DFT results

According to DFT (PBEsol), orthorhombic In2AsSb (space group C222) has a unit cell volume of 200.4 Å³ and a number of formula units Z of 2.
At the PET-OMat-S (machine-learned potential) level, cubic Ti-Ru-In compound TiRu4In (space group F-43m) shows a unit cell volume (24 atoms) of 381.1 Å³ and a volume per atom of 15.88 Å³.
According to r2SCAN meta-GGA, ErOF (space group Cmme) has a unit cell volume of 136.8 Å³ and a number of atoms in the cell of 12.
According to r²SCAN+rVV10, hexagonal niobium phosphide Nb3P4 (space group P63/mmc) has a unit cell volume (14 atoms) of 231.6 Å³.